DFT results

Formula	Space group	Method	Result
AlMnLa2O6	P4/mmm, No. 123	PET-OMat-S (machine-learned potential)	unit-cell volume 116.4 Å³; number of formula units Z 1
sodium tetrathiotantalate (Na3TaS4)	Cmc21, No. 36	DFT-PBE	unit-cell volume 766.1 Å³; number of atoms in the cell 32; volume per atom 23.94 Å³